{"formula": "cesium manganese tribromide", "sg": "P6_3/mmc, #194", "xc": "r2SCAN+U+rVV10", "in-plane (ab) hole effective mass [m_0]": 2.5, "hole effective mass along the c axis [m_0]": 11}
{"formula": "TlTeS3", "sg": "C2/m, #12", "xc": "r2SCAN+rVV10", "[101] hole mass [m_0]": 0.22, "hole effective mass at 14° from [10−1] [m_0]": 0.64, "mh* along b [m_0]": 1.3}